Computed values

Ba₃CaW₂O₆F₈ (P1, No. 1)
functional: PET-OMAD-S (machine-learned potential)
remark: doubtful: the cell and its end members may not have kept one structure
energy of mixing from Ba2WO3F4 and Ca2WO3F4 in the Cc structure: 8.570 meV/atom